First-principles data

compound  symmetry  case  functional  remark  result  lab value
NiRuIr$_3$ intermetallic  P2$_1$/m  -  DFT (r2SCAN)  -  nickel electric field gradient (V$_{zz}$) -0.48 ×10²¹ V/m²; unsigned quadrupole coupling constant (QCC) of Ni 1.87 MHz; highest Ni NQR frequency 0.943 MHz; ruthenium electric field gradient (V$_{zz}$) 2.01 ×10²¹ V/m²; η$_Q$(Ru) 0.33  -
Sb in place of Ge or Si at the interface of CoSi2(001) on Si0.5Ge0.5(001)  -  1.62×10¹⁴ per cm²  hybrid DFT (HSE06)  a nearly equal site gives another shift; the contact is strongly strained; an idealized interface; the same calculation in r2SCAN failed its lab check  impurity segregation energy (interface minus bulk Si$_{0.5}$Ge$_{0.5}$) -0.66 eV; impurity segregation energy (interface minus bulk CoSi$_2$) -0.54 eV; partitioning energy (bulk CoSi$_2$ minus bulk Si$_{0.5}$Ge$_{0.5}$) -0.12 eV  -
Y2PdCdAl4  Amm2  -  hybrid DFT (HSE06)  doubtful: it includes the strain energy of another functional's geometry  formation energy per atom -0.64 eV atom⁻¹  -
LiYNpS4  Imma  -  r²SCAN+rVV10  -  E above hull 47 meV atom⁻¹; atomisation energy per atom 5.28 eV atom⁻¹; mass per unit volume 4.40 g/cc; E$_{form}$ (SOC) -1.965 eV atom⁻¹  -
SrAg2ScF8  P-1  -  DFT (r2SCAN)  -  Bader partial charge averaged over Ag sites 1.07 e; Bader partial charge averaged over Sr sites 1.73 e; Bader partial charge averaged over Sc sites 2.26 e; Bader partial charge averaged over F sites -0.77 e  -
Sr3Pd2P4  C2/m  -  DFT (r2SCAN)  -  Bader partial charge averaged over Sr sites 1.42 e; Bader partial charge averaged over Pd sites -0.57 e; Bader partial charge averaged over P sites -0.78 e  -
P-31m Ta2N(10-10) on F-43m BeS(110)  -  -  r²SCAN+rVV10 with HSE06 band edges  this method failed a lab check: a barrier's change between two metals on one substrate  barrier height Φ$_{Bn}$ 1.49 eV; barrier height Φ$_{Bp}$ 2.59 eV  -
ScIr$_2$AgB$_2$ (scandium iridium silver boride)  Cmmm  -  hybrid DFT (HSE06)  without LO-TO splitting  highest Γ-point phonon frequency 672 cm^-1  -
V$_6$Mo$_5$Rh intermetallic  Immm  -  DFT (r2SCAN)  -  formation energy per atom -0.22 eV atom⁻¹  -
Co$_4$InAs$_3$ (cobalt indium arsenide)  Imm2  -  DFT (r2SCAN)  -  ρλ figure of merit along the worst transport axis 56.9 ×10⁻¹⁶ Ω m²  -
Ag3PO4  I-42m  -  hybrid DFT (HSE06)  -  mass per unit volume 5.945 g/cc; average nearest-neighbor distance 1.854 angstrom; lattice parameter along the a axis 4.924 angstrom; c-axis length 9.646 angstrom; ⟨d⟩ from the Ag site to its 4 NNs 2.371 angstrom  Ag3PO4 (cubic, P-43n): density = 6.37 g/cm³ (298 K)
CaMn2Ge2  I4/mmm  -  DFT (r2SCAN)  -  calcium electric field gradient (V$_{zz}$) -0.58 ×10²¹ V/m²; η$_Q$(Ca) 0.00; unsigned quadrupole coupling constant (QCC) of Ca 0.573 MHz; highest Ca NQR frequency 0.123 MHz; manganese electric field gradient (V$_{zz}$) 0.86 ×10²¹ V/m²; η$_Q$(Mn) 0.00  -